Simulation summary

HSE06 run on Sr6Sc2Al4O15 [C2], (100) surface, ending in O over SrScO and Al, from the bulk band edges finished: surface electron affinity = -0.09 eV
HSE06 run on Cu6S8Se4Sn3Zn3 [Cm], (010) surface, Zn3Sn3Se4S2 termination above Cu6S6, from the bulk band edges finished: surface electron affinity = 4.75 eV